Bi₄Te₅ (space group P3̄m1) / r²SCAN+rVV10 / total magnetic moment per formula unit: 0.00 μB
ZrNi₂Ge₂ (space group I4/mmm) / DFT-r2SCAN / total magnetic moment per formula unit: 0.00 μB
ZnHfN₂ (space group Pmc2₁) / DFT-PBEsol / total magnetic moment per formula unit: 0.00 μB
K₂SnGeSb₂ (space group R3m) / r²SCAN+rVV10 / total magnetic moment per formula unit: 0.00 μB
Ti₂WB₂C₂ (space group P6̄m2) / DFT-r2SCAN / total magnetic moment per formula unit: 0.00 μB
MnFe₂ (space group C2/m) / vdW-DF-cx (remark: doubtful) / total magnetic moment per formula unit: 0.00 μB
Na₆Sb₇S₁₃ (space group R3̄) / r²SCAN+rVV10 / total magnetic moment per formula unit: 0.00 μB
Hf₉AlSi₄ (space group Fmmm) / DFT-r2SCAN / total magnetic moment per formula unit: 0.00 μB